Formula, Symmetry, Case, Theory, Surface energy γ [J m-2]
(001) CsPd2P2 surface, I4/mmm, a different cut, DFT-PBE, 0.45
(02-21) La2LuScO6 surface, R3, -, DFT-r2SCAN, 1.32